Calculated properties

Within hybrid DFT (HSE06), SrBiFeNbO6 in R3, rhombohedral is found to have a density ρ of 6.742 g/cm³, a mean nearest-neighbour (NN) spacing of 2.058 angstrom, a lattice parameter along the a axis of 5.776 angstrom, a cell parameter along the c axis of 13.84 angstrom and an average of the 6 shortest interatomic distances from the Nb site of 2.009 angstrom.